Computed values

## wollastonite (CaSiO3) (P-1), T = 300 K
DFT-r2SCAN results
third-order anharmonic force in classically sampled thermal configurations as a percent of the harmonic force: 14
% of heat-carrying phonon scattering from 4ph processes: 9
100 × κC/(κP + κC): 13

## AuGeAs (C2), T = 300 K
DFT-r2SCAN results
third-order anharmonic force in classically sampled thermal configurations as a percent of the harmonic force: 15
% of heat-carrying phonon scattering from 4ph processes: 8
100 × κC/(κP + κC): 0.00

## CuAl5S8 thiospinel, T = 300 K
DFT-r2SCAN results
third-order anharmonic force in classically sampled thermal configurations as a percent of the harmonic force: 16
% of heat-carrying phonon scattering from 4ph processes: 5
100 × κC/(κP + κC): 5

## CdIn2SnAs4 (I-42m), T = 600 K
r2SCAN+rVV10 results
third-order anharmonic force in classically sampled thermal configurations as a percent of the harmonic force: 26
% of heat-carrying phonon scattering from 4ph processes: 34
100 × κC/(κP + κC): 3